Calculated properties

| Formula | Space group | Method | Mean free path of electrons at 300 K in r2SCAN [nm] |
|---|---|---|---|
| BaAu4Ga4 | I4/m | phonons alone in r²SCAN, at 300 K | 9.9 |